CaZnSe2 [P-4m2] by r²SCAN+rVV10 => total spin moment per formula unit 0.00 μB
LiY₂Si₂ [P4/mbm] by r2SCAN => magnetic moment 0.74 μB/formula unit